Task: estimate the r2SCAN+rVV10 result for ErBiCl6 in #5.
Answer: density of states effective mass of holes 6.7 m0, 300 K effective density of valence-band states NV 4.3e+20 per cm³ and ΔE(VB1–VB2) 0.41 eV

Q: What does r²SCAN give for NaSbP2S6 in P21/c?
A: The density of states effective mass of holes is 3.1 m0, the 300 K effective density of valence-band states NV is 1.4e+20 per cm³ and the ΔE(VB1–VB2) is 0.00 eV.